1. orthorhombic La<sub>2</sub>Ru<sub>2</sub>Cu (Immm, orthorhombic): r2SCAN La 5d PDOS at E<sub>F</sub> (states/eV/La atom) 0.29, La 4f PDOS at E<sub>F</sub> (states/eV/La atom) 0.045, Ru 4d PDOS at E<sub>F</sub> (states/eV/Ru atom) 0.75, Cu 3d PDOS at E<sub>F</sub> (states/eV/Cu atom) 0.14